Simulation summary

[r2SCAN+U] Ba₂Cu₂FeF₁₂ (space group P1̄): density-of-states mass of conduction electrons = 9.7 m₀, effective density of states at the conduction band edge at 300 K = 7.6e+20 per cm³, energy offset of the next same-spin conduction band = 0.75 eV, mh = 5.9 m₀, density of states effective mass of holes = 5.2 m₀, valence-band effective DOS at 300 K = 3e+20 per cm³
[r2SCAN] LuCd₂SbO₆ (space group R3): density-of-states mass of conduction electrons = 0.28 m₀, effective density of states at the conduction band edge at 300 K = 3.6e+18 per cm³, energy distance from the lowest conduction band to the next = 3.13 eV, mh = 3.9 m₀, density of states effective mass of holes = 5.9 m₀, valence-band effective DOS at 300 K = 3.6e+20 per cm³
[r2SCAN] ZnGa₂O₄ (space group Imma): density-of-states mass of conduction electrons = 0.26 m₀, effective density of states at the conduction band edge at 300 K = 3.2e+18 per cm³, energy distance from the lowest conduction band to the next = 2.76 eV, mh = 2.3 m₀, density of states effective mass of holes = 7.2 m₀, valence-band effective DOS at 300 K = 4.9e+20 per cm³
[r2SCAN+U] MgFe₂O₄ (space group C2/m): density-of-states mass of conduction electrons = 17 m₀, effective density of states at the conduction band edge at 300 K = 1.8e+21 per cm³, energy offset of the next same-spin conduction band = 0.00 eV, mh = 3.0 m₀, density of states effective mass of holes = 5.4 m₀, valence-band effective DOS at 300 K = 3.1e+20 per cm³
[r2SCAN] Ag₂S₂O₇ (space group C2/m): density-of-states mass of conduction electrons = 0.47 m₀, effective density of states at the conduction band edge at 300 K = 8e+18 per cm³, energy distance from the lowest conduction band to the next = 2.43 eV, mh = 1.8 m₀, density of states effective mass of holes = 4.4 m₀, valence-band effective DOS at 300 K = 2.3e+20 per cm³
[r2SCAN+U] BaCo₂Sn₄O₁₁ (space group C2/c): density-of-states mass of conduction electrons = 0.29 m₀, effective density of states at the conduction band edge at 300 K = 4e+18 per cm³, energy offset of the next same-spin conduction band = 1.02 eV, mh = 3.2 m₀, density of states effective mass of holes = 3.9 m₀, valence-band effective DOS at 300 K = 1.9e+20 per cm³
[r2SCAN+rVV10] ordered Cs₀.₅Rb₁.₅TlBr₃ (space group C2/m): density-of-states mass of conduction electrons = 0.66 m₀, effective density of states at the conduction band edge at 300 K = 1.3e+19 per cm³, energy distance from the lowest conduction band to the next = 0.18 eV, mh = 5.9 m₀, density of states effective mass of holes = 8.6 m₀, valence-band effective DOS at 300 K = 6.3e+20 per cm³
[r2SCAN+U] Cu₃Co₃Te₂O₁₂ (space group I2₁3): density-of-states mass of conduction electrons = 8.6 m₀, effective density of states at the conduction band edge at 300 K = 6.3e+20 per cm³, energy offset of the next same-spin conduction band = 0.00 eV, energy separation to the opposite-spin conduction band minimum = 0.61 eV, mh = 8.4 m₀, density of states effective mass of holes = 7.6 m₀